Calculated properties

compound & space group & method & result \\
\hline
hexagonal GaP & - & PET-OMAD-S+D3(BJ) (machine-learned potential) & cell volume V (Z = 2) 78.17 Å³ \\
W₂CAl & No. 166 & r²SCAN & cell volume V (hexagonal axes) 158.0 Å³; number of atoms in the cell 12; volume per atom 13.16 Å³ \\
Cu₂BiO₄ & No. 70 & r2SCAN+U & unit cell volume 668.1 Å³; number of atoms in the cell 56; volume per atom 11.93 Å³ \\
pyroxene-type GaBiO₃ & - & r2SCAN+rVV10 & unit-cell volume (20 atoms) 274.6 Å³; volume per atom 13.73 Å³ \\
HP1-SiS₂ & No. 14 & rev-vdW-DF2 & cell volume V (12 atoms) 271.6 Å³; volume per atom 22.63 Å³ \\
Zr₄N₂SbS & No. 187 & r2SCAN-L & unit cell volume (Z = 1) 130.2 Å³ \\
PrSbTe & No. 129 & PBE & unit-cell volume 177.9 Å³; number of formula units Z 2 \\
GaInTeS₂ & No. 36 & HSE06+D3 & unit cell volume (20 atoms) 485.2 Å³ \\